Calculated properties

Compound & Space group & System & Method & Result \\
\hline
cubic Mg₂Si & - & ε_[001] = +3%, uniaxial & LAK & energy relative to the unstrained cell 7.297 meV/atom; uniaxial stress, positive in tension 3.698 GPa \\
As1 Na3 Se3 & No. 198 & +2.4% biaxial strain parallel to (001) & GGA-PBEsol & energy relative to the unstrained cell 2.064 meV/atom; mean in-plane stress, positive in tension 0.722 GPa \\
Al1 Cu2 O4 Sc1 & No. 12 & ε_[010] = -0.5%, uniaxial & r2SCAN meta-GGA & energy relative to the unstrained cell 0.237 meV/atom; uniaxial stress, positive in tension -1.089 GPa \\
C1 Mg1 N2 & No. 166 & +1.2% biaxial strain parallel to (0001) & MACE-MPA-0 (machine-learned potential) & energy relative to the unstrained cell 2.238 meV/atom; mean in-plane stress, positive in tension 2.538 GPa \\